First-principles data

1. trigonal ScTiSbO6 [P-31c], N atom occupying an O lattice site: HSE (−1/0) level relative to the valence band maximum 2.25 eV, (−1/0) level's depth below the conduction band minimum 2.19 eV
2. orthorhombic Ba2SrO3 [Immm], Sr interstitial: HSE (remark: further charges may be stable) (+1/+2) level relative to the valence band maximum 3.53 eV, (+1/+2) level's depth below the conduction band minimum 0.02 eV, (0/+1) level relative to the valence band maximum 3.54 eV, (0/+1) level's depth below the conduction band minimum 0.00 eV
3. MgHgZn2S4 [I-42m], Al on Zn's site: r2SCAN with HSE06 band edges (0/+1) level relative to the valence band maximum 2.65 eV, (0/+1) level's depth below the conduction band minimum 0.03 eV
4. type-II clathrate Ge, Al on a lattice site, 96g (0.07, 0.07, 0.37): r2SCAN with HSE06 band edges (−1/0) level relative to the valence band maximum 0.26 eV, (−1/0) level's depth below the conduction band minimum 1.16 eV [experiment: Ge (diamond, Fd-3m): defect level above the valence band = 0.01 eV (for Al, acceptor), defect level above the valence band = 0.011 eV (for Al, shallow acceptor)]
5. trigonal BaMg5As4 [P-3m1], Al atom occupying a Mg lattice site, Wyckoff position 2d (1/3, 2/3, 0.21): DD-RSH-CAM (0/+1) level relative to the valence band maximum 1.47 eV, (0/+1) level's depth below the conduction band minimum 0.02 eV
6. monoclinic ordered ZnSiAs1.5P0.5 [C2], C atom occupying a P lattice site: HSE (−1/0) level relative to the valence band maximum 0.03 eV, (−1/0) level's depth below the conduction band minimum 1.76 eV
7. cubic SnTe3O8 [Ia-3], interstitial H atom: HSE (−1/+1) level relative to the valence band maximum 3.91 eV, (−1/+1) level's depth below the conduction band minimum 0.74 eV
8. CdIn4As4Se [R3m], Tb on Cd's site: r2SCAN+rVV10 with HSE06 band edges (remark: 4f levels left out) (0/+1) level relative to the valence band maximum 0.43 eV, (0/+1) level's depth below the conduction band minimum 0.01 eV